formula  symmetry  method  formation energy [eV per atom]
UCo2Zn20  Fd-3m, No. 227  r2SCAN  -0.1
SrP8N14  Cmcm, No. 63  r2SCAN  -0.7
Al2GeCl8  C2/m, No. 12  r2SCAN+rVV10  -1.6
Ga3Cd2  R-3m, No. 166  PBEsol  0.1